{"compound": "K3VO4", "space_group": "I-42m", "method": "r²SCAN", "electron density of states mass [m_e]": 2.1, "effective density of conduction states at 300 K [per cm³]": 7.9e+19, "distance to the next conduction band [eV]": 0.11, "hole mass [m_e]": 9.0, "hole density of states mass [m_e]": 9.7, "effective density of valence states at 300 K [per cm³]": 7.6e+20}